Computed values

- K2S (Fm-3m): PBE average electron effective mass 0.36 m0